DFT results

[PBEsol] La₃UAs₄ [Pm3̄m]: unit cell volume (8 atoms) = 216.6 Å³
[PBEsol] Cd₇S₂Se₅ [R3̄m]: unit cell volume (hexagonal axes, Z = 3) = 917.4 Å³
[PET-OMat-S (machine-learned potential)] rock-salt NbC [Fm-3m]: unit cell volume = 91.40 Å³, number of formula units Z = 4, volume per atom = 11.43 Å³
[r2SCAN] Al₆NP₅ [Pmm2]: unit cell volume (Z = 1) = 222.1 Å³
[rigid-ion Morse (force field)] BaGeO3 [P212121]: unit cell volume (20 atoms) = 352.3 Å³, volume per atom = 17.62 Å³
[WC] half-Heusler ScNiSb: unit cell volume (12 atoms) = 220.1 Å³
[r2SCAN+rVV10] Tl₃SmSc₂Te₆ [C2/m]: unit cell volume = 778.3 Å³, number of formula units Z = 2, volume per atom = 32.43 Å³
[r2SCAN] Mg₂Pd₄In₃ [P3̄m1]: unit cell volume (Z = 1) = 157.1 Å³
[HSE06+D3(BJ)] Hf4ZrS9Te [P3m1]: unit cell volume (15 atoms) = 328.8 Å³
[PBEsol] Ca₂Au₅Al₂ [P4/mmm]: unit cell volume = 178.4 Å³, number of formula units Z = 1, volume per atom = 19.82 Å³
[PBE] Cu₄S₂SeTe [R3m]: unit cell volume (hexagonal axes) = 484.6 Å³, number of formula units Z = 3
[r2SCAN+rVV10] ordered ZnSe₀.₈S₀.₂ [I4̄]: unit cell volume = 436.0 Å³, number of atoms in the cell = 20, volume per atom = 21.80 Å³
[r2SCAN] Li2ZnSiO4 [I-42m]: unit cell volume = 160.0 Å³, number of formula units Z = 2
[PBEsol] Pd₃Pt₃GeSi₂ [P6̄]: unit cell volume = 130.0 Å³, number of formula units Z = 1, volume per atom = 14.45 Å³
[PBEsol] Sn₅S₂Se₃ [R3̄m]: unit cell volume (hexagonal axes) = 775.5 Å³, number of formula units Z = 3
[r2SCAN] ordered NaBr₀.₂₅Cl₀.₇₅ [Amm2]: unit cell volume = 510.2 Å³, number of atoms in the cell = 16
[PBE+D3] TmAu₃ [Pmmn]: unit cell volume (8 atoms) = 150.7 Å³
[r2SCAN+rVV10] Na₅Sr₅Sm₆SbS₁₅ [I4̄m2]: unit cell volume = 1596 Å³, number of formula units Z = 2, volume per atom = 24.94 Å³
[HSE06] Cd4ZnHgS6 [P1]: unit cell volume (12 atoms) = 295.3 Å³
[PBEsol] Na₉Ga₄ [Cmcm]: unit cell volume (52 atoms) = 1343 Å³
[SevenNet-l3i5 (machine-learned potential)] Zr2S3Te [R-3m]: unit cell volume (hexagonal axes) = 929.8 Å³, number of formula units Z = 6
[HSE06] CaO2 [Cmcm]: unit cell volume = 170.8 Å³, number of atoms in the cell = 12
[PET-OMat-S (machine-learned potential)] Ta₂Nb₃ [I4/mmm]: unit cell volume = 182.7 Å³, number of formula units Z = 2
[r2SCAN+D4] PtCOCl₂ [P1̄]: unit cell volume = 217.8 Å³, number of atoms in the cell = 10